Simulation summary

compound & symmetry & case & method & formation energy with the Fermi level at midgap [eV] \\
\hline
CdMgSe$_4$Zn$_2$ & I-42m & H$_\text{i}$ defect, growth conditions giving the lowest defect formation energy & r2SCAN+rVV10 with HSE06 band edges & 1.79 \\
Hf3ZrO8 & I-42m & Al on Zr's site, in the growth that favours it most & r2SCAN with HSE06 band edges & 0.32 \\